Computed values

| Crystal | Space group | Theory | Remark | Result |
|---|---|---|---|---|
| SnSb2Se5 | P1 | r²SCAN and r²SCAN+rVV10 | signs depend on the cell's orientation | Pockels coefficient r31 1.16 pm/V; Pockels coefficient r13 1.09 pm/V; Pockels coefficient r12 -0.84 pm/V; Pockels coefficient r62 -0.77 pm/V; Pockels coefficient r61 0.21 pm/V; Pockels coefficient r22 0.02 pm/V |
| Sc6P2S | P21/c | r2SCAN meta-GGA | - | calculated energy gap 0.0 eV |